NiCoScF7 [P-1]
functional: r2SCAN+U
cell volume per atom: 12.1 A^3/atom